Hf2TiIn4 [P4/mbm] by r2SCAN => cell volume (14 atoms) 320.9 Å³
Mg8Zn2Ga3 [Cmmm] by r2SCAN => unit-cell volume 545.5 Å³, number of atoms in the cell 26
Cd2MgS3 [Cmc21, No. 36] by r²SCANh => conventional cell volume (24 atoms) 584.2 Å³
La2O5Sn2 [Pnma, No. 62] by r²SCAN+rVV10 => conventional cell volume (36 atoms) 620.6 Å³
La5NO2S4 [P21/m, No. 11] by HSE06+D3 => unit cell volume 550.3 Å³, number of formula units Z 2
CoNiSn4 [I422, No. 97] by PBEsol => unit cell volume (12 atoms) 215.8 Å³
Bi2CuO4 [I4/mmm, No. 139] by PBE+D3(BJ) => unit cell volume (14 atoms) 197.5 Å³
CeGa6Pd [P4/mmm, No. 123] by PBEsol => volume of the unit cell 146.1 Å³, number of formula units Z 1, volume per atom 18.26 Å³
NbCo2Al [P4/mmm] by SevenNet-0 (machine-learned potential) => unit cell volume (Z = 1) 52.45 Å³
CuNiPt [F-43m, No. 216] by MACE-MPA-0 (machine-learned potential) => unit cell volume (12 atoms) 179.5 Å³
Cl7Cs3Sn2 [Fmm2, No. 42] by r²SCAN+rVV10 => unit cell volume (48 atoms) 1710 Å³
Ba2Cu3Se5 [Cmmm, No. 65] by MACE-MPA-0 (machine-learned potential) => conventional cell volume (20 atoms) 557.2 Å³
NbIr2 [Fd-3m] by HSE06 => volume of the conventional unit cell 377.3 Å³, number of formula units Z 8
GeHgLi4O4 [C2/m, No. 12] by PBE => unit-cell volume 227.7 Å³, number of atoms in the cell 20
F6LiSb [R-3, No. 148] by optB88-vdW => unit-cell volume (hexagonal axes, Z = 3) 286.6 Å³
Fe4NiPd4 [I4/mmm, No. 139] by PET-OMat-S (machine-learned potential) => cell volume V (18 atoms) 243.1 Å³